1. Pnma Ca2Sn(100) on P42/mnm SnO2(100): r²SCAN+rVV10 work of interfacial separation 1.68 J m⁻², d_min (film–substrate) 2.17 Å, interfacial dipole energy -3.28 eV
2. Ba6Re2ON6 (R-3, No. 148): r2SCAN ΔEf -1.15 eV atom⁻¹
3. ordered W0.5Mo0.5Se2 (Cmm2, No. 35), V(W) center: r²SCAN+rVV10 with HSE06 band edges acceptor ionization energy (-1/0) 0.53 eV, (-1/0) acceptor level below the conduction band 0.97 eV, (-2/-1) double acceptor level above the valence band 0.92 eV, (-2/-1) double acceptor level below the conduction band 0.58 eV, (-3/-2) triple acceptor level above the valence band 1.25 eV, (-3/-2) triple acceptor level below the conduction band 0.25 eV
4. Cs3PdBr5 (P4/mbm, No. 127): r²SCAN+rVV10 Pd–Br nearest-neighbor distance 2.45 Å, Cs–Br nearest-neighbor distance 3.47 Å
5. TlReF6 (C2/m): r²SCAN shifted to the HSE06 gap RI (long-wavelength limit) 1.71, clamped-ion dielectric permittivity ε(∞) 2.93, refractive index at a wavelength of 589 nm 1.38, optical birefringence (λ → ∞) 0.067, birefringence value (Δn) at λ = 589 nm 0.618, E_onset (direct absorption, α = 1/μm) 1.90 eV
6. Cu3Pt (Pmm2, No. 25): PBEsol DOS within ~0.2 eV of EF 0.339 states/eV per atom, mean Fermi velocity ⟨vF⟩ 6.262 10⁵ m/s, Drude plasma energy ħω_p averaged over directions 5.954 eV, product of resistivity and electron mean free path, averaged over directions 10.38 10⁻¹⁶ Ω m²
7. La2Ag2O2TeSe (P4mm, No. 99), N(Te) center, defect formation energy minimized over growth conditions: r²SCAN with HSE06 band edges ΔEf(q = +1) with the Fermi energy at the VBM 3.92 eV, ΔEf(q = 0) with the Fermi energy at the VBM 4.78 eV, ΔEf(q = -1) with the Fermi energy at the VBM 4.98 eV
8. Ti2NbSn (Fm-3m, No. 225), Al(Sn) center, sublattice concentration 1/8: HSE06 DOS within ~0.4 eV of EF 0.608 states/eV per atom